DFT results

- Gd₃WO₆(BO₃) in #173, for T = 600 K: r²SCAN median free path (heat carriers) 12 nm, median speed (heat carriers) 2.5 km/s, median lifetime (heat carriers) 4.0 ps